Within PBE, rhombohedral MgZrO₃ in R3c (remark: doubtful) is found to have a cell volume V (hexagonal axes, 30 atoms) of 352.8 Å³.
CsAl7O2N6 in I-4m2 was studied in r²SCAN+rVV10, where its cell volume V (32 atoms) equals 371.2 Å³.